Task: estimate the r2SCAN+rVV10 result for Cs4BiBr3 in C2/m.
Answer: volume of the unit cell 1322 Å³ and number of formula units Z 4

Q: What does r2SCAN give for Ti3Si2N6 in P-3m1, No. 164?
A: The volume of the unit cell is 113.6 Å³ and the number of atoms in the cell is 11.

Q: What does PBEsol give for HfCoGa in P-62m, No. 189?
A: The volume of the unit cell (9 atoms) is 133.7 Å³.

Q: What does r2SCAN give for Li4NbSnF12 in C2/m, No. 12?
A: The volume of the unit cell (36 atoms) is 381.3 Å³.

Q: What does r2SCAN give for In2Ga3Al2P7 in R3m, No. 160?
A: The volume of the unit cell (hexagonal axes) is 916.3 Å³, the number of formula units Z is 3 and the volume per atom is 21.82 Å³.

Q: What does r2SCAN give for ordered Hf0.75Ti0.25As in P3m1, No. 156?
A: The volume of the unit cell is 153.3 Å³ and the number of atoms in the cell is 8.

Q: What does PBEsol give for SrPtBe2Si in I4mm, No. 107?
A: The volume of the unit cell (10 atoms) is 161.4 Å³.

Task: estimate the PBEsol result for W2Ta in I4/mmm, No. 139.
Answer: volume of the unit cell 97.48 Å³, number of atoms in the cell 6 and volume per atom 16.25 Å³

Task: estimate the r2SCAN result for Pt2InAl2 in P-3m1, No. 164.
Answer: volume of the unit cell (Z = 1) 87.70 Å³ and volume per atom 17.54 Å³

Task: estimate the PBE result for Ta2C in Fd-3m, No. 227.
Answer: volume of the unit cell (Z = 16) 672.7 Å³

Task: estimate the r2SCAN result for SrPtPb in P213.
Answer: volume of the unit cell 360.6 Å³ and number of atoms in the cell 12

Q: What does SCAN+rVV10 give for CdSnGeZnO4 in Pm, No. 6?
A: The volume of the unit cell is 112.3 Å³ and the number of atoms in the cell is 8.

Q: What does PBEsol give for Ti2AgCu3 in P3m1?
A: The volume of the unit cell (Z = 1) is 83.71 Å³ and the volume per atom is 13.95 Å³.

Task: estimate the r2SCAN+rVV10+SOC result for La2Ag2AlInGa4 in Pmm2.
Answer: volume of the unit cell (10 atoms) 211.6 Å³

Q: What does r2SCAN give for Rh6GaAl5 in Cmmm, No. 65?
A: The volume of the unit cell (Z = 2) is 318.0 Å³.

Task: estimate the r2SCAN result for rock-salt SrSe in Fm-3m.
Answer: volume of the unit cell (Z = 4) 247.0 Å³ and volume per atom 30.87 Å³

Task: estimate the r2SCAN result for Pr7Hg3 in P6_3mc, No. 186.
Answer: volume of the unit cell 659.0 Å³ and number of atoms in the cell 20

Task: estimate the PBEsol result for Fe9PtNi2 in P4/mmm, No. 123.
Answer: volume of the unit cell 138.7 Å³ and number of formula units Z 1

Q: What does r2SCAN give for aragonite-type PbCO3?
A: The volume of the unit cell (Z = 4) is 269.6 Å³.

Task: estimate the PBE+D3(BJ) result for In2TeSe in R3m, No. 160.
Answer: volume of the unit cell (hexagonal axes) 387.0 Å³ and number of formula units Z 3

Q: What does HSE06 give for BaIn2 in Imma, No. 74?
A: The volume of the unit cell (Z = 4) is 391.0 Å³ and the volume per atom is 32.58 Å³.

Task: estimate the PBE result for ordered Cs0.5K0.5Br in R-3m, No. 166.
Answer: volume of the unit cell (hexagonal axes) 523.3 Å³ and number of atoms in the cell 12

Task: estimate the r2SCAN+rVV10 result for C8H11ClOPtS in P-1.
Answer: volume of the unit cell (46 atoms) 489.4 Å³

Task: estimate the SevenNet-l3i5 (machine-learned potential) result for cubic double perovskite Sr2AlTaO6.
Answer: volume of the unit cell (Z = 4) 486.1 Å³ and volume per atom 12.15 Å³